Q: What does HSE06 give for Ga replacing Si (Ga_Si) in a-Si40N40O20 (arithmetic mean over sites) (remark: this method missed its lab check in oxides; a learned potential made the glass; only 3 of 6 sites gave a value)?
A: The vertical charge transition level above the VBM, charge 0 to -1 is 2.07 eV and the unrelaxed charge transition level, energy below E_CBM, 0 → -1 in the 0 geometry is 2.64 eV.

Q: What does r2SCAN give for Eu2GaO3F in P4/nmm, No. 129?
A: The reflectance (λ = 450 nm) is 10 %, the reflectance (λ = 550 nm) is 16 %, the reflectance (λ = 633 nm) is 18 % and the reflectance (λ = 650 nm) is 18 %.

Q: What does r²SCAN+rVV10 give for NaAgAl2Te4 in I-4?
A: The ΔE_hull is 31 meV/atom, the energy of cohesion is 3.30 eV per atom, the ρ is 4.53 g/cm^3 and the SOC-corrected formation energy is -0.568 eV per atom.

Q: What does r²SCAN+rVV10, without spin-orbit coupling, at 300 K give for NaInSe2 in R-3m?
A: The electron effective mass for density of states calculations is 0.80 m_0 and the hole density-of-states effective mass is 4.08 m_0.